AcCm3N4 [Amm2] / DFT (r2SCAN) / unit cell volume: 278.2 Å³ / number of atoms in the cell: 16
Li3Fe2O5 [Cc] / r2SCAN+U / cell volume (Z = 4): 404.4 Å³ / volume per atom: 10.11 Å³
Cu2AlF6 [Pnnm] / r2SCAN+U / cell volume: 218.7 Å³ / number of formula units Z: 2
Ta6WMo [Fmmm] / DFT (r2SCAN) / volume of the unit cell: 558.5 Å³ / number of formula units Z: 4